Task: estimate the DFT-r2SCAN result for Cs₂RbCoH₆ [Fm3̄m, no. 225].
Answer: formation energy -0.3 eV/atom

Task: estimate the DFT-r2SCAN result for Li₃NpTi₂Se₆ [C2/m, no. 12].
Answer: formation energy -1.5 eV/atom

Task: estimate the DFT-r2SCAN result for CaTlInBr₄ [Cm, no. 8].
Answer: formation energy -1.6 eV/atom

Task: estimate the DFT-r2SCAN result for Ni24Ir5 [I-43m].
Answer: formation energy 0.1 eV/atom

Task: estimate the DFT-r2SCAN result for KLi₂As [Pmmn, no. 59].
Answer: formation energy -0.7 eV/atom

Task: estimate the DFT-r2SCAN result for YGe3N3 [P-31m].
Answer: formation energy -0.3 eV/atom

Task: estimate the DFT-r2SCAN result for CuAl5Se8 [P-42m].
Answer: formation energy -0.9 eV/atom

Q: What does TM give for HfV₂NiSi₂ [R3̄m, no. 166] (remark: doubtful: it includes the strain energy of another functional's geometry)?
A: The formation energy is -0.1 eV/atom.